formula	symmetry	theory	result
LaCoBi2	P4/nmm	MACE-MPA-0 (machine-learned potential)	unit-cell volume (Z = 2) 210.7 Å³
PbSi7C4	P3m1	GFN1-xTB (tight binding)	unit-cell volume 187.5 Å³; number of formula units Z 1
LaBe2	P6/mmm	DFT-PBE	unit-cell volume (Z = 1) 57.60 Å³
VInF3	Pm-3m	DFT-PBEsol	unit-cell volume (5 atoms) 71.16 Å³